DFT results

half-Heusler TiRuSb | r²SCAN+rVV10 | net moment per formula unit: 0.85 μB
Sr3Ru4Ge4 in #217 | r2SCAN | net moment per formula unit: 0.00 μB